K2AcBiTe4 [P2/m, no. 10] / PET-MAD-S 1.6 (machine-learned potential) / cell volume 313.7 Å³ / number of formula units Z 1 / volume per atom 39.21 Å³
TaOS [Cmmm, no. 65] / GGA-PBE / cell volume (12 atoms) 187.1 Å³